First-principles data

MgInCl3 (space group Pnma) by r2SCAN+rVV10 → unit cell volume (20 atoms) 484.6 Å³
NaBF4 (space group Cc) by DFT (PBE) → unit cell volume (Z = 4) 535.7 Å³, volume per atom 22.32 Å³
Pb5SSe2Te2 (space group R3m) by DFT (r2SCAN) → unit cell volume (hexagonal axes) 927.3 Å³, number of formula units Z 3
Y4ZrN3Cl4 (space group R-3m) by r2SCAN+D4 → unit cell volume (hexagonal axes, 36 atoms) 679.0 Å³
CsPbLaF6 (space group Imm2) by DFT (r2SCAN) → unit cell volume (Z = 2) 340.2 Å³
K2Na(BF4)3 (space group C2) by r2SCAN+rVV10 → unit cell volume (Z = 2) 536.4 Å³, volume per atom 14.90 Å³
RbAgS (space group P4/nmm) by DFT (r2SCAN) → unit cell volume (6 atoms) 153.6 Å³
Co2NiAl3 (space group P4/mmm) by MACE-MPA-0 (machine-learned potential) → unit cell volume (Z = 1) 70.30 Å³
Y2S (space group P-3m1) by r2SCAN+rVV10 → unit cell volume (9 atoms) 231.9 Å³
Ba6MgAg3 (space group P21/m) by DFT (r2SCAN) → unit cell volume 905.4 Å³, number of formula units Z 2, volume per atom 45.27 Å³
Hf5Ti2N3 (space group R-3m) by DFT (PBEsol) → unit cell volume (hexagonal axes) 447.9 Å³, number of formula units Z 3
Co4Pd5 (space group I4/mmm) by DFT (r2SCAN) → unit cell volume (18 atoms) 240.4 Å³
Pb5Zn2F14 (space group Cmce) by DFT (r2SCAN) → unit cell volume (Z = 4) 1189 Å³, volume per atom 14.16 Å³
PbSi7C2Ge6 (space group Imm2) by DFT (r2SCAN) → unit cell volume (32 atoms) 605.4 Å³
Sr2MoO5 (space group C2) by CHGNet 0.3.0 (machine-learned potential) → unit cell volume (16 atoms) 287.8 Å³
Na4ZnSb2 (space group R-3m) by DFT (PBEsol) → unit cell volume (hexagonal axes) 665.2 Å³, number of formula units Z 3, volume per atom 31.68 Å³
wurtzite MgS (space group P63mc) by DFT (r2SCAN) → unit cell volume 90.29 Å³, number of formula units Z 2, volume per atom 22.57 Å³
Tm2V2O7 (space group Fd-3m) by DFT (r2SCAN) → unit cell volume (Z = 8) 969.8 Å³
NaLi3Ca4Tl4Sn4 (space group P-43m) by hybrid DFT (HSE06) → unit cell volume 420.2 Å³, number of formula units Z 1, volume per atom 26.26 Å³
CuNiSn (space group P-62m) by r2SCAN+rVV10 → unit cell volume (9 atoms) 130.8 Å³
MgAl3 (space group Fmmm) by DFT (PBEsol) → unit cell volume 279.6 Å³, number of atoms in the cell 16
Cu3Sc5In2S10 (space group P2/m) by r2SCAN+rVV10 → unit cell volume 783.6 Å³, number of atoms in the cell 40
LaCu2InO4 (space group P-3m1) by hybrid DFT (HSE06) → unit cell volume (Z = 1) 128.2 Å³
SnO (space group Pmn21) by PET-MAD-S 1.6+D3(BJ) (machine-learned potential) → unit cell volume 77.22 Å³, number of formula units Z 2